Calculated properties

[HSE06+BSE] triclinic Sc₂Y₅LaO₁₂ in P1, at 9 GPa (remark: doubtful): binding energy of the lowest direct exciton = 0.826 eV, energy of the lowest bright exciton = 5.498 eV, onset of strong absorption (10 per μm) = 5.497 eV, reflectance at 589 nm = 12.14 %, refractive index at 589 nm = 2.070
[HSE06+BSE] Al6Se5S in P3m1, -3% biaxial strain in the (0001) plane: binding energy of the lowest direct exciton = 0.374 eV, energy of the lowest bright exciton = 2.853 eV, refractive index at 589 nm with excitons = 2.890
[HSE06+BSE] tetragonal aluminum arsenate in I-4, +2% biaxial strain in the (001) plane: binding energy of the lowest direct exciton = 1.912 eV, energy of the lowest bright exciton = 5.440 eV, refractive index at 589 nm with excitons = 1.581 [measured: unstrained AlAsO4 (trigonal, P3121): refractive index 1.596 (at 589.6 nm)]
[HSE06+BSE] triclinic nitrogen dioxide in P-1, at 1.5 GPa: binding energy of the lowest direct exciton = 3.578 eV
[HSE06+BSE] CaV2O6 in C2/m: binding energy of the lowest direct exciton = 1.824 eV, energy of the lowest bright exciton = 2.691 eV, refractive index at 589 nm with excitons = 2.121
[G0W0+BSE] NaCdF3 in Pm-3m: binding energy of the lowest direct exciton = 1.623 eV, energy of the lowest bright exciton = 6.249 eV, onset of strong absorption (10 per μm) = 6.017 eV, reflectance at 589 nm = 3.403 %, refractive index at 589 nm = 1.452
[HSE06+BSE] cubic NbGaBa₂O₆ in Fm-3m: binding energy of the lowest direct exciton = 0.827 eV, refractive index at 589 nm with excitons = 2.269
[HSE06+BSE] LuScTa2O8 in P2 (remark: doubtful): binding energy of the lowest direct exciton = 0.715 eV, refractive index at 589 nm with excitons = 2.224
[HSE06+BSE] Li5YO4 in C2/m: binding energy of the lowest direct exciton = 0.831 eV
[HSE06+BSE] orthorhombic gallium tantalate in Pnc2: binding energy of the lowest direct exciton = 0.550 eV, refractive index at 589 nm with excitons = 2.291
[HSE06+BSE] cubic germane in I-43m: binding energy of the lowest direct exciton = 1.546 eV, energy of the lowest bright exciton = 6.050 eV, refractive index at 589 nm with excitons = 1.718
[HSE06+BSE] monoclinic SrN₃Cl in P2₁/m: binding energy of the lowest direct exciton = 2.749 eV, refractive index at 589 nm with excitons = 1.933
[HSE06+BSE] LaFCl2 in P63/mmc, -1.6% biaxial strain in the (0001) plane (remark: doubtful): binding energy of the lowest direct exciton = 1.368 eV, energy of the lowest bright exciton = 4.833 eV, refractive index at 589 nm with excitons = 1.872
[HSE06+BSE] tetragonal InHCl in I4/mmm: binding energy of the lowest direct exciton = 0.611 eV, energy of the lowest bright exciton = 2.992 eV, refractive index at 589 nm with excitons = 2.432
[G0W0+BSE] monoclinic C₇H₃F₂As in P2₁/m: binding energy of the lowest direct exciton = 1.641 eV, energy of the lowest bright exciton = 3.384 eV, refractive index at 589 nm with excitons = 1.885
[HSE06+BSE] rhombohedral cadmium cyanamide in R-3m: binding energy of the lowest direct exciton = 0.448 eV, refractive index at 589 nm with excitons = 2.162
[HSE06+BSE] LaYO4 in Cm (remark: doubtful): binding energy of the lowest direct exciton = 2.045 eV, energy of the lowest bright exciton = 3.815 eV, refractive index at 589 nm with excitons = 2.055
[HSE06+BSE] delafossite silver aluminate in R-3m: binding energy of the lowest direct exciton = 0.415 eV, energy of the lowest bright exciton = 3.928 eV, onset of strong absorption (10 per μm) = 3.699 eV, reflectance at 589 nm = 17.90 %, refractive index at 589 nm = 2.467
[HSE06+BSE] orthorhombic TiNaRbO₃ in Cmcm: binding energy of the lowest direct exciton = 1.602 eV, energy of the lowest bright exciton = 3.846 eV, refractive index at 589 nm with excitons = 1.930
[HSE06+BSE] cubic ZrRb₂Br₆ in Fm-3m: binding energy of the lowest direct exciton = 1.497 eV, energy of the lowest bright exciton = 2.689 eV
[HSE06+BSE] wolframite indium niobate, +2% biaxial strain in the (001) plane, other dimensions held: binding energy of the lowest direct exciton = 0.492 eV, energy of the lowest bright exciton = 4.378 eV, refractive index at 589 nm with excitons = 2.323
[HSE06+BSE] monoclinic sodium cyanide in Cc, at 0.5 GPa: binding energy of the lowest direct exciton = 2.495 eV, energy of the lowest bright exciton = 4.181 eV, refractive index at 589 nm with excitons = 1.638 [measured: NaCN (Fm-3m) at ambient pressure: refractive index 1.45 (at 590 nm)]
[HSE06+BSE] tetragonal MgRb₂Br₂Cl₂ in I4/mmm: binding energy of the lowest direct exciton = 0.752 eV, energy of the lowest bright exciton = 4.878 eV, refractive index at 589 nm with excitons = 1.824
[HSE06+BSE] scheelite strontium tungstate in I4₁/a, +1.5% uniaxial strain along [110]: binding energy of the lowest direct exciton = 1.842 eV, energy of the lowest bright exciton = 4.572 eV, refractive index at 589 nm with excitons = 1.936 [measured: unstrained SrWO4 (I41/a): refractive index 1.8618 (at 589 nm, in the basal plane)]
[HSE06+BSE] triclinic CH₆N₃O₄Re in P-1, at 6 GPa: binding energy of the lowest direct exciton = 1.329 eV, energy of the lowest bright exciton = 3.415 eV, reflectance at 589 nm = 10.18 %, refractive index at 589 nm = 1.937
[HSE06+BSE] tetragonal lithium niobate in P4mm: binding energy of the lowest direct exciton = 0.603 eV, energy of the lowest bright exciton = 3.575 eV, onset of strong absorption (10 per μm) = 3.474 eV, reflectance at 589 nm = 13.95 %, refractive index at 589 nm = 2.192 [measured: LiNbO3 (R3c): refractive index 2.3 (single crystal, birefringent)]
[HSE06+BSE] tetragonal LiNaTeO₄ in I-4: binding energy of the lowest direct exciton = 2.669 eV, energy of the lowest bright exciton = 3.369 eV
[HSE06+BSE] monoclinic PbS₂O₈ in C2/m: binding energy of the lowest direct exciton = 1.163 eV, energy of the lowest bright exciton = 1.833 eV